| formula | space group | functional | largest imaginary phonon frequency (r2SCAN, given as negative, 0 if none) [cm-1] | highest lattice vibrational frequency from the r2SCAN meta-GGA [cm-1] | average phonon frequency (r2SCAN) [cm-1] | ratio of upper to lower edge energy of the lowest-energy phonon gap with the r2SCAN meta-GGA (taken as 1 if gapless) | zero-point energy (r2SCAN) [meV/atom] | r2SCAN vibrational entropy at 298 K [J/(mol K)] |
|---|---|---|---|---|---|---|---|---|
| NiMoN2 | P63/mmc, No. 194 | r2SCAN, harmonic | 0 | 682 | 397 | 1.34 | 73.9 | 63.6 |
| L12 MnPd3 | Pm-3m, No. 221 | r2SCAN, harmonic | 0 | 238 | 147 | 1 | 27.3 | 142.0 |